Computed values

compound & symmetry & method & remark & result \\
\hline
Mo2CAs & Pmm2 & PBEsol & - & volume of the conventional unit cell (12 atoms) 156.3 Å³ \\
In3Ga2Al2As7 & I-4m2, no. 119 & PET-OMAD-S (machine-learned potential) & - & volume of the unit cell (28 atoms) 701.5 Å³ \\
MgLa2Zn & Fm-3m, no. 225 & HISS & - & unit-cell volume (16 atoms) 467.8 Å³ \\
CaI2 & P-3m1 & r²SCAN+rVV10 & - & unit cell volume 120.5 Å³; number of formula units Z 1; volume per atom 40.18 Å³ \\
PoO2 & Fm-3m & r²SCAN+rVV10 & - & unit cell volume (12 atoms) 160.8 Å³ \\
Li4Rh4PbSi3 & I4mm, no. 107 & PET-MAD-S 1.6 (machine-learned potential) & - & unit cell volume 406.5 Å³; number of formula units Z 2 \\
CaSn2O5 & Pbam & r²SCAN & - & unit cell volume (Z = 4) 422.7 Å³ \\
Ga3AlIn2N6 & P31m & WC & - & unit cell volume (Z = 1) 151.9 Å³; volume per atom 12.66 Å³ \\
TaNbW2 & F-43m, no. 216 & r²SCAN & - & unit-cell volume 268.0 Å³; number of formula units Z 4 \\
La3FeAu & C2/m, no. 12 & r²SCAN & - & cell volume (Z = 4) 581.4 Å³ \\
KPaO2S & P4mm, no. 99 & r²SCAN & - & unit cell volume (5 atoms) 101.1 Å³; volume per atom 20.21 Å³ \\
Pb4HgS5 & C2, no. 5 & r²SCAN+rVV10 & - & unit cell volume 1036 Å³; number of formula units Z 4; volume per atom 25.89 Å³ \\
Pb2TiZrO6 & Fm-3m, no. 225 & r²SCAN & - & volume of the conventional unit cell 528.7 Å³; number of atoms in the cell 40 \\
Co2Fe5Pd & Imm2, no. 44 & PBEsol & - & unit cell volume 185.9 Å³; number of formula units Z 2 \\
FeBi & Cmcm, no. 63 & MACE-MPA-0 (machine-learned potential) & not the ground state; doubtful: it relaxed to a cell whose proportions differ from the given one's by over 8% & cell volume V 169.9 Å³; number of atoms in the cell 8 \\
ScCr2Te4 & C2/m, no. 12 & PBEsol & - & unit cell volume 349.4 Å³; number of formula units Z 2 \\